First-principles data

Formula; Symmetry; Case; Method; Remark; Highest Γ-point phonon frequency [1/cm]
NaTl2RhF6; #225; -; r2SCAN meta-GGA; without LO-TO splitting; 538
Pb2CdSe3; #164; -; PET-OMAD-S (machine-learned potential); without LO-TO splitting; 143
Mg3GaN; #221; -; r2SCAN meta-GGA; without LO-TO splitting; 506
C14H12Co3N2O12; P-1; -; r2SCAN+rVV10; without LO-TO splitting; 3729
Ca2AgCuS2F2; #115; -; GGA-PBEsol; without LO-TO splitting; 338
MgZrNi; #189; -; SevenNet-l3i5 (machine-learned potential); "doubtful: it relaxed to a cell whose proportions differ from the given one's by over 8%; without LO-TO splitting"; 314
V3ZnCu; I4mm; -; GGA-PBEsol; without LO-TO splitting; 300
MoFeGaC; #164; -; GGA-PBEsol; without LO-TO splitting; 683
NaGdTiO4; #57; -; r2SCAN meta-GGA; "has imaginary modes; without LO-TO splitting"; 909
SnSe2; #72; -; r2SCAN+rVV10; without LO-TO splitting; 275
HfRhCuAl; #216; -; HISS; without LO-TO splitting; 259
NiRhAsO6; P-31c; -; r2SCAN+U; without LO-TO splitting; 686
SrAlGeF; #129; -; r2SCAN meta-GGA; without LO-TO splitting; 351
Rb4HCl2Br; #10; -1% uniaxial strain along [100]; r2SCAN meta-GGA; without LO-TO splitting; 446
orthorhombic GdF3; -; -; r2SCAN meta-GGA; without LO-TO splitting; 495
Na3TeF; #221; -0.8% biaxial strain in the (001) plane; GGA-PBEsol; without LO-TO splitting; 263
CsNa2Au3Bi2; #166; -; optPBE-vdW; "doubtful: it relaxed to a cell whose proportions differ from the given one's by over 8%; without LO-TO splitting"; 154
Y4AsP2Se; #10; -; MACE-MPA-0 (machine-learned potential); without LO-TO splitting; 282
Li2PdH2; #139; -; r2SCAN meta-GGA; without LO-TO splitting; 1824
CoPd4Zn; P4/mmm; -; rVV10; without LO-TO splitting; 222
ordered In0.75Ga0.25N; #156; -; GGA-PBEsol; without LO-TO splitting; 649
Ti3C; Immm; -; MACE-MPA-0 (machine-learned potential); without LO-TO splitting; 514
TaGeSb; #129; -; PET-OMat-S (machine-learned potential); without LO-TO splitting; 212
Pb3Ge2Sn; Imm2; -; DFT-LDA; without LO-TO splitting; 213